Computed values

With r2SCAN, we obtain for CaMnN3 [Cmcm] an electric field gradient (EFG) Vzz at calcium nuclei of 3.06 ×10²¹ V/m², a Ca quadrupolar asymmetry parameter ηQ of 0.07, a Ca quadrupolar coupling constant CQ (absolute value) of 3.02 MHz, a Ca NQR frequency ν_NQR (highest line) of 0.647 MHz, an electric field gradient (EFG) Vzz at manganese nuclei of -1.12 ×10²¹ V/m² and a Mn quadrupolar asymmetry parameter ηQ of 0.84. With r2SCAN, we obtain for ordered Nb2In0.5Ga0.5B [P-6m2] a unit-cell edge length a of 3.220 Å and a c of 14.11 Å. With HSE06, we obtain for Hf4GaC2Te [P-6m2] (remark: doubtful: it includes the strain energy of another functional's geometry) a formation energy of -0.9 eV per atom. With r2SCAN with spin–orbit coupling, we obtain for Zr2ON2 [P1] a spin-orbit-induced spin splitting in the valence band of 3 meV and a CB spin splitting of 0.00 meV. Calculations on K substituting for Ba in Ba2Mg(BO3)2 [R-3m] with r2SCAN with HSE06 band edges (remark: further charges may be stable) yield a zero-phonon transition energy for electron capture by the q = 0 defect of 5.67 eV, a reorganisation energy λ for electron capture by a centre of charge 0 of 1.05 eV, a ⟨ħω⟩ (e⁻ capture, initial q = 0) of 79 meV, a lower bound on the Huang–Rhys factor S for electron capture in charge state 0 of 13.3, a classical ΔEb for nonradiative electron capture at charge 0 of 5.06 eV and a PL peak position for radiative electron capture by the 0 charge state of 4.62 eV. With r2SCAN, we obtain for NaCaCu2H6 [Fm-3m] an elastic shear modulus of 47 GPa and an elastic modulus of 118 GPa. With r2SCAN+rVV10, we obtain for Si0.79Mg0.21Ox glass (remark: a learned potential made the glass) a density ρ of 2.380 g/cc, a Young's modulus E of 69.142 GPa, a mean cationic coordination number ⟨CN⟩ of 4.070, a mean bond length of 1.707 Å and a formation energy per atom (E_form) of -2.954 eV per atom. With r2SCAN, we obtain for CrPd2Pt [P4/mmm] a Re(ε) at 633 nm of -11 and an ε2 at 633 nm of 14. Calculations on ScOsH5 [Cmcm] with r2SCAN shifted to the HSE06 gap yield a theoretical absorption onset relative to the band gap of 0.14 eV, a direct absorption onset at α = 10 μm⁻¹ of 2.39 eV, an absorption coefficient at 589 nm from direct transitions of 0.00 per μm and an ideal solar cell efficiency η (thickness L = 0.5 μm, direct absorption) of 15.1 %. With r2SCAN, we obtain for BaZn2Si2 [I4/mmm] (remark: without LO-TO splitting) a maximum zone-center phonon frequency (no LO-TO splitting) of 373 cm^-1. With r2SCAN+U, we obtain for CsPbPuCl6 [C2] a convex hull distance ΔE_hull of 22 meV/atom and a density ρ of 3.72 g/cc. With r2SCAN+U, we obtain for Cs2CdNiF6 [Fm-3m] a volume per atom of 16 Å^3/atom.